compound; space group; system; functional; remark; result
monoclinic Ca2AgCuS4; C2/m; -; HSE06; without LO-TO splitting; top zone-centre optical mode 316 cm^-1
trigonal GaAlVF6; P312; calculated at 300 K; r²SCAN+U; -; "100 × F_cubic/F_harmonic at classical thermal displacements 18; percent of heat-carrying phonon scattering due to four-phonon processes 28; wave-like tunneling share of κL in percent 19"
trigonal Rb6In23Sb17; P3; -; r²SCAN+rVV10; -; E_form -0.3 eV/atom
RbPrSe2; R-3m; at 300 K; r²SCAN+rVV10; -; "100 × F_cubic/F_harmonic at classical thermal displacements 22; percent of heat-carrying phonon scattering due to four-phonon processes 10; wave-like tunneling share of κL in percent 2"
RbKTlFeO4; I-4; -; N12; not the ground state; mean atomic volume 18 Å3/atom
NaNpI4; C2/m; -; r²SCAN+rVV10 shifted to the HSE06 gap; -; "theoretical offset of the absorption onset above the band gap 0.11 eV; direct optical absorption onset E_onset at 10 μm⁻¹ 2.71 eV; direct contribution to the absorption coefficient at 589 nm 0.00 per μm; η_max of an ideal 0.5 μm thick solar cell (direct transitions only) 8.0 %"
Ca3Al2As4; C2/c; -; r²SCAN+rVV10; -; "shear modulus G 35 GPa; modulus of elasticity 88 GPa"
monoclinic LiLaO2; P2_1/c; holes; HSE06+SOC; -; "maximum power factor per unit relaxation time (PF/τ) at 300 K 9.7 ×10¹⁰ W/(m K² s); maximum power factor per unit relaxation time (PF/τ) at 600 K 23 ×10¹⁰ W/(m K² s); maximum power factor per unit relaxation time (PF/τ) at 900 K 30 ×10¹⁰ W/(m K² s)"
orthorhombic KNaGeO3; Pna2_1; -; r2SCAN; signs depend on the cell's orientation; "second-order NLO tensor element d32 0.48 pm/V; second-order NLO tensor element d31 0.04 pm/V; second-order NLO tensor element d33 0.02 pm/V"
rhombohedral Cs2Rb2ZnP2; R-3m; -; r²SCAN+rVV10; -; "density of states effective mass for electrons 0.31 m_e; conduction band effective density of states Nc at 300 K 4.3e+18 cm⁻³; energy of the next conduction band above the lowest one 1.34 eV; effective mass of a hole (m*h) 1.6 m_e; effective hole mass for density of states calculations 3.3 m_e; valence band effective density of states Nv at 300 K 1.5e+20 cm⁻³"
rhombohedral Ag3Bi3GeS8; R-3m; -; r2SCAN; -; "main component Vzz of the EFG tensor at Ge -0.72 ×10²¹ V/m²; EFG asymmetry parameter η at the Ge site 0.00; absolute value of eQV_zz/h at the germanium nucleus 3.40 MHz; highest zero-field quadrupole resonance frequency of the Ge nuclei 0.567 MHz"
tetragonal Sc2Hf2BiSb; I4mm; -; TM; -; DOS near EF (about ±0.2 eV) 0.889 states/eV per atom
monoclinic TaNb2Se6H3; Cm; -; r²SCAN+D3(BJ); doubtful; electron effective mass 0.60 m_e
monoclinic Be2Ge2AsP3; C2; -; r2SCAN; signs depend on the cell's orientation; "piezoelectric coefficient d14 0.9 pC/N; piezoelectric coefficient d16 -1.4 pC/N; piezoelectric coefficient d21 -0.8 pC/N; piezoelectric coefficient d22 0.0 pC/N; piezoelectric coefficient d23 0.5 pC/N; piezoelectric coefficient d25 1.2 pC/N"
Fe2CrTi3(PO4)6; P1; -; r²SCAN+U; -; compression modulus 142 GPa
MoH2Br6; P-1; -; r²SCAN+U+rVV10; -; mean atomic volume 26 Å3/atom